Task: estimate the DFT-r2SCAN result for V4Co2Ir3 [C2/m].
Answer: energy above the hull (EAH) 140 meV/atom, cohesion energy 5.82 eV per atom, N(E_F) 0.81 per eV per atom, unrenormalized Sommerfeld coefficient γ_0 17.10 mJ/(mol K²), D_calc 12.77 g/cm³ and heat of formation with spin-orbit effects included -0.326 eV per atom

Q: What does DFT-r2SCAN give for tetragonal CrGa2Rh4Sc [P4/mmm]?
A: The energy above the hull (EAH) is 0.0 meV/atom, the cohesion energy is 5.14 eV per atom, the N(E_F) is 0.46 per eV per atom, the unrenormalized Sommerfeld coefficient γ_0 is 8.72 mJ/(mol K²) and the D_calc is 9.48 g/cm³.